HSE06 run on monoclinic zirconia, La_Zr-La_Zr complex finished: metastable trap level Et − Ev (2-/-) = 0.92 eV, metastable trap depth Ec − Et (2-/-) = 4.29 eV